r2SCAN+rVV10 gives Pd(001) in contact with SrF<sub>2</sub>(111) (remark: this method failed a lab check: a work of adhesion's change between two substrates) a reversible work per unit area to separate the interface into two free surfaces of 0.61 J/m2, an effective work of adhesion min(W<sub>sep</sub>, 2γ_metal) of 0.61 J/m2 and a contact angle (CA) of 135 deg.
r2SCAN+rVV10 gives the SrO(100)/hexagonal CdSe(10-10) interface, fit 2 a work per unit area to separate the interface into two free surfaces of 0.615 J/m2, a shortest nearest-neighbour distance across the interface of 2.22 Å and an interface dipole potential step ΔV of -2.00 eV.
r2SCAN+rVV10 predicts that the Pt<sub>5</sub>Se<sub>4</sub>(001)/PtSe<sub>2</sub>(0001) interface has a work per unit area to separate the interface into two free surfaces of 0.63 J/m2, a shortest nearest-neighbour distance across the interface of 2.51 Å and a work function of Pt<sub>5</sub>Se<sub>4</sub> minus that of PtSe<sub>2</sub> of 0.37 eV.
r2SCAN+rVV10 gives the WSe<sub>2</sub>(0001)/rhombohedral Al<sub>2</sub>O<sub>3</sub>(0001) interface a work per unit area to separate the interface into two free surfaces of 0.472 J/m2, a shortest nearest-neighbour distance across the interface of 2.83 Å and an interface dipole potential step ΔV of -0.379 eV.
r2SCAN+rVV10 gives 2L-LaBr<sub>2</sub> an energy per unit area required to separate the layers of 0.193 J/m2, a shear stiffness of 10.6 GPa/nm and a van der Waals gap (nucleus to nucleus) of 3.09 Å.
Experiment gives Pt on C (graphite) a work of adhesion of 2.19 J/m² (2073 K, liquid metal, carbon-free melt, non-equilibrium contact). r2SCAN+rVV10 gives Pt(111) in contact with graphite-structured C(0001) (remark: this method failed its lab check) a reversible work per unit area to separate the interface into two free surfaces of 0.58 J/m2, an effective work of adhesion min(W<sub>sep</sub>, 2γ_metal) of 0.58 J/m2 and a contact angle (CA) of 137 deg.
r2SCAN+rVV10 predicts that the rhombohedral BaTiO<sub>3</sub>(11-20)/ZnGeAs<sub>2</sub>(101) interface, fit 2 has a work per unit area to separate the interface into two free surfaces of 0.716 J/m2, a shortest nearest-neighbour distance across the interface of 1.94 Å and an interface dipole potential step ΔV of -1.01 eV.
r2SCAN+rVV10 predicts that the Ta(110)/SnO<sub>2</sub>(100) interface (remark: this method failed a lab check: work of separation) has a work per unit area to separate the interface into two free surfaces of 4.76 J/m2.
r2SCAN+rVV10 predicts that W(110) in contact with tetragonal zirconia-structured HfO<sub>2</sub>(001) (remark: this method failed a lab check: a work of adhesion's change between two substrates) has a reversible work per unit area to separate the interface into two free surfaces of 2.15 J/m2, an effective work of adhesion min(W<sub>sep</sub>, 2γ_metal) of 2.15 J/m2 and a contact angle (CA) of 117 deg.
r2SCAN+rVV10 predicts that Tl(0001) in contact with polar orthorhombic hafnia-structured HfO<sub>2</sub>(100) (remark: this method failed a lab check: a work of adhesion's change between two substrates) has a reversible work per unit area to separate the interface into two free surfaces of 0.46 J/m2, an effective work of adhesion min(W<sub>sep</sub>, 2γ_metal) of 0.46 J/m2 and a contact angle (CA) of 91 deg.
r2SCAN+rVV10 gives the TiH<sub>2</sub>(112)/cubic GeTe(100) interface (remark: this method failed a lab check: work of separation) a work per unit area to separate the interface into two free surfaces of 1.32 J/m2.
r2SCAN+rVV10 predicts that the SrF<sub>2</sub>(111)/trigonal Pr<sub>2</sub>O<sub>3</sub>(0001) interface has a work per unit area to separate the interface into two free surfaces of 1.32 J/m2, a shortest nearest-neighbour distance across the interface of 2.45 Å and an interface dipole potential step ΔV of 0.0649 eV.